Computed values

* CaLa2Mn3O9 (#165): HSE06 calculated E_g (one spin channel) 4.76 eV
* Cu3Mn3Se8 (#166): HSE06 calculated E_g (one spin channel) 1.56 eV
* Mn5AuS8 (#216): HSE06 calculated E_g (one spin channel) 1.65 eV
* FeTiO4 (#119): HSE06 calculated E_g (one spin channel) 2.46 eV
* ScTa2(P2O7)3 (#14): HSE06 calculated E_g (one spin channel) 6.07 eV
* Li15Ta16O48 (#146): HSE06 calculated E_g (one spin channel) 5.39 eV
* AlV2Te4 (#227): HSE06 calculated E_g (one spin channel) 0.60 eV
* YZn3Mn4O12 (Im-3): HSE06 calculated E_g (one spin channel) 3.74 eV